Calculated properties

MACE-MPA-0 (machine-learned potential) gives Ba₂Cu₂Cd₂S₅ (C2/m) a unit cell volume of 532.9 Å³, a number of formula units Z of 2 and a volume per atom of 24.22 Å³.
BEEF-vdW gives Zr₃Te₂ (I4/mmm) a unit cell volume (Z = 2) of 265.8 Å³ and a volume per atom of 26.58 Å³.
WC predicts that GaSbNAs (Pmn21) has a volume of the conventional unit cell of 160.2 Å³, a number of atoms in the cell of 8 and a volume per atom of 20.03 Å³.
r2SCAN gives TiCr₂Pt₉ (P4/mmm) a cell volume V (12 atoms) of 178.9 Å³ and a volume per atom of 14.91 Å³.
TPSS gives cubic SrTiO₃ a unit cell volume (Z = 1) of 60.67 Å³.
optB88-vdW gives vacancy-ordered double perovskite Cs₂TeBr₆ a unit-cell volume (36 atoms) of 1304 Å³.
AM05 gives PbZrO₃ (P2₁/m) a volume of the unit cell (Z = 2) of 138.9 Å³ and a volume per atom of 13.89 Å³.
HSE06 predicts that Sr₂AgSb (R-3m) has a conventional cell volume (hexagonal axes) of 379.2 Å³ and a number of atoms in the cell of 12.
PBE0 predicts that Cs2Ag2TiS4 (P42/mcm) has a volume of the unit cell of 514.4 Å³ and a number of formula units Z of 2.
r2SCAN predicts that SrCO₃ (P6₂) has a cell volume V of 295.9 Å³ and a number of formula units Z of 3.
PBEsol predicts that Au₅Sn (R32) has a conventional cell volume (hexagonal axes, Z = 3) of 321.5 Å³.
r2SCAN+D4 gives WOBr₄ (I4) a cell volume of 322.8 Å³ and a number of atoms in the cell of 12.
r2SCAN predicts that Pb2MnPaS5 (Cmc21) has a unit cell volume (36 atoms) of 900.4 Å³.
PET-MAD-S 1.6+D3(BJ) (machine-learned potential) gives PbMg2I6 (R3m) a unit cell volume (hexagonal axes) of 984.1 Å³, a number of atoms in the cell of 27 and a volume per atom of 36.45 Å³.
r2SCAN gives LaTiAlGe2 (I-4m2) a unit-cell volume of 203.2 Å³ and a number of formula units Z of 2.
PBEsol gives CuPt2NiAl4 (Cmmm) a volume of the conventional unit cell (16 atoms) of 212.9 Å³.